Calculated properties

When Pnma PtGe(001) on F-43m AlAs(100) is calculated with r2SCAN+rVV10 with HSE06 band edges (remark: this method failed a lab check: a barrier's change between two metals on one substrate), the electron barrier is 0.96 eV and the hole barrier is 1.02 eV.
When NdGa₂(0001) on a CeO₂(111) substrate is calculated with r2SCAN+rVV10 with HSE06 band edges (remark: this method failed a lab check: a barrier's change between two metals on one substrate; 4f levels left out), the electron barrier is 0.72 eV and the hole barrier is 2.76 eV.